First-principles data

* NaScGe2O6 pyroxene, n-type conduction: HSE06+SOC thermopower at 600 K for a doping level of 1e+18 cm⁻³ -487 uV/K, thermopower at 600 K for a doping level of 1e+19 cm⁻³ -292 uV/K, thermopower at 600 K for a doping level of 1e+20 cm⁻³ -120 uV/K
* MgHg2S3 (Cmc21), electrons: r2SCAN+SOC thermopower at 600 K for a doping level of 1e+18 cm⁻³ -352 uV/K, thermopower at 600 K for a doping level of 1e+19 cm⁻³ -170 uV/K, thermopower at 600 K for a doping level of 1e+20 cm⁻³ -55 uV/K
* Re4Si7 (Cm), hole transport: HSE06+SOC thermopower at 600 K for a doping level of 1e+18 cm⁻³ 98 uV/K, thermopower at 600 K for a doping level of 1e+19 cm⁻³ 269 uV/K, thermopower at 600 K for a doping level of 1e+20 cm⁻³ 148 uV/K, thermopower at 600 K for a doping level of 1e+21 cm⁻³ 40 uV/K
* Ag2SnTe3 (Cmc2_1), n-type conduction: HSE06+SOC thermopower at 600 K for a doping level of 1e+18 cm⁻³ -286 uV/K, thermopower at 600 K for a doping level of 1e+19 cm⁻³ -166 uV/K, thermopower at 600 K for a doping level of 1e+20 cm⁻³ -137 uV/K, thermopower at 600 K for a doping level of 1e+21 cm⁻³ -60 uV/K
* Ag2HgSiTe3Se (Cm), electrons: HSE06+SOC thermopower at 600 K for a doping level of 1e+18 cm⁻³ -438 uV/K, thermopower at 600 K for a doping level of 1e+19 cm⁻³ -258 uV/K, thermopower at 600 K for a doping level of 1e+20 cm⁻³ -132 uV/K
* InAlSnF6 (Cm), hole transport: HSE06+SOC thermopower at 600 K for a doping level of 1e+18 cm⁻³ 811 uV/K, thermopower at 600 K for a doping level of 1e+19 cm⁻³ 613 uV/K, thermopower at 600 K for a doping level of 1e+20 cm⁻³ 414 uV/K, thermopower at 600 K for a doping level of 1e+21 cm⁻³ 214 uV/K
* Sr3Ca2Si2N6 (C2/c), n-type conduction: r2SCAN+SOC thermopower at 600 K for a doping level of 1e+18 cm⁻³ -486 uV/K, thermopower at 600 K for a doping level of 1e+19 cm⁻³ -291 uV/K, thermopower at 600 K for a doping level of 1e+20 cm⁻³ -120 uV/K
* Ag3AsS4 (Pmn21), electrons: HSE06+SOC thermopower at 600 K for a doping level of 1e+18 cm⁻³ -389 uV/K, thermopower at 600 K for a doping level of 1e+19 cm⁻³ -201 uV/K, thermopower at 600 K for a doping level of 1e+20 cm⁻³ -69 uV/K
* CaAg2Te2 (P-3m1), hole transport: r2SCAN+SOC thermopower at 600 K for a doping level of 1e+18 cm⁻³ 531 uV/K, thermopower at 600 K for a doping level of 1e+19 cm⁻³ 340 uV/K, thermopower at 600 K for a doping level of 1e+20 cm⁻³ 188 uV/K, thermopower at 600 K for a doping level of 1e+21 cm⁻³ 62 uV/K
* Cu2InBS4 (I-4), hole transport: HSE06+SOC thermopower at 600 K for a doping level of 1e+18 cm⁻³ 787 uV/K, thermopower at 600 K for a doping level of 1e+19 cm⁻³ 589 uV/K, thermopower at 600 K for a doping level of 1e+20 cm⁻³ 391 uV/K, thermopower at 600 K for a doping level of 1e+21 cm⁻³ 196 uV/K
* Ba2Nb2O7 (C2/m), n-type conduction: HSE06+SOC thermopower at 600 K for a doping level of 1e+18 cm⁻³ -609 uV/K, thermopower at 600 K for a doping level of 1e+19 cm⁻³ -413 uV/K, thermopower at 600 K for a doping level of 1e+20 cm⁻³ -237 uV/K, thermopower at 600 K for a doping level of 1e+21 cm⁻³ -104 uV/K
* Te (R-3), hole transport: HSE06+SOC thermopower at 600 K for a doping level of 1e+18 cm⁻³ 664 uV/K, thermopower at 600 K for a doping level of 1e+19 cm⁻³ 475 uV/K, thermopower at 600 K for a doping level of 1e+20 cm⁻³ 284 uV/K, thermopower at 600 K for a doping level of 1e+21 cm⁻³ 116 uV/K